{"formula": "MgSn₂Te₄ (magnesium tin telluride)", "sg": "#12", "xc": "r2SCAN+rVV10", "normalized first moment of the occupied Te 5p projected density of states about the VBM [eV]": -2.71}
{"formula": "RbAgTe (rubidium silver telluride)", "sg": "#51", "xc": "r2SCAN+rVV10", "tellurium 5p occupation number per atom": 5.0, "normalized first moment of the occupied Te 5p projected density of states about the VBM [eV]": -1.60}